DFT results

NbTi (P2<sub>1</sub>/m) | r2SCAN | Ti 3d partial density of states at the Fermi level per eV per Ti atom 1.40 | Nb 4d partial density of states at the Fermi level per eV per Nb atom 1.06
PdIrLa<sub>2</sub>C (P4/mmm) | r2SCAN | per-atom electron population of the occupied La(5d) states 2.0 | band center ε_5d − E<sub>F</sub> of occupied La states -2.50 eV | per-atom electron population of the occupied La(4f) states 0.2 | band center ε_4f − E<sub>F</sub> of occupied La states -2.09 eV | per-atom electron population of the occupied Ir(5d) states 7.6 | band center ε_5d − E<sub>F</sub> of occupied Ir states -3.04 eV